{"formula": "F4H2O2Zn3", "sg": "Pnnm, no. 58", "xc": "r2SCAN meta-GGA", "electrons per atom (filled shells, Zn 3d)": 10, "band centre from the valence band top (filled shells, Zn 3d) [eV]": -3.53, "electrons per atom (filled shells, O 2p)": 5.2, "band centre from the valence band top (filled shells, O 2p) [eV]": -3.13, "electrons per atom (filled shells, H 1s)": 0.3, "band centre from the valence band top (filled shells, H 1s) [eV]": -5.92}
{"formula": "CdBe2Se3", "sg": "Fdd2", "case": "Se on Cd's site", "xc": "HSE06 hybrid DFT", "transition level above valence band (+2/+1) [eV]": 0.21, "transition level below conduction band (+2/+1) [eV]": 3.13, "transition level above valence band (+1/0) [eV]": 0.61, "transition level below conduction band (+1/0) [eV]": 2.73, "transition level above valence band (0/-2) [eV]": 1.79, "transition level below conduction band (0/-2) [eV]": 1.56}
{"formula": "cubic Laves phase HfMo2", "case": "neutral interstitial H (H(i)), 24-atom simulation cell", "xc": "r2SCAN meta-GGA", "largest shift of a host atom [Å]": 0.057}
{"formula": "CrGdO6S", "sg": "P-31c, no. 163", "xc": "r2SCAN+U", "electrons per atom (filled shells, S 3p)": 1.3, "band centre from the valence band top (filled shells, S 3p) [eV]": -7.95, "electrons per atom (filled shells, O 2p)": 4.9, "band centre from the valence band top (filled shells, O 2p) [eV]": -3.73}
{"formula": "intermetallic Ba2IrPtIn4", "sg": "Amm2, no. 38", "case": "(100) facet, terminated by half a layer of In, with In and BaIr beneath and, on the other side, terminated by half a layer of In, with BaPt beneath", "xc": "r2SCAN meta-GGA", "mean surface energy [J/m²]": 0.86, "mean tensile surface stress averaged over directions [N/m]": 0.5}
{"formula": "intermetallic Sr8In2Ga", "sg": "C2/m, no. 12", "xc": "r2SCAN meta-GGA", "states at the Fermi level [per eV per atom]": 0.28}
{"formula": "intermetallic Sr5In4Sn", "sg": "P4/mmm, no. 123", "xc": "r2SCAN meta-GGA", "unscreened plasma energy of free electrons [eV]": 4.89, "least unscreened plasma energy over polarisations [eV]": 3.83, "lowest plasmon [eV]": 10.32, "plasmonic quality −ε1/ε2 at 633 nm": 1.0, "sunlight absorbed by an opaque piece [%]": 33, "daylight through a 10 nm film [%]": 42}
{"formula": "MgIn3N4 (magnesium indium nitride)", "sg": "P-43m, no. 215", "xc": "r2SCAN+rVV10", "plasma frequency along a [eV]": 2.89, "plasma frequency along b [eV]": 2.89, "plasma frequency along c [eV]": 2.89, "highest plasma frequency of any direction [eV]": 2.89}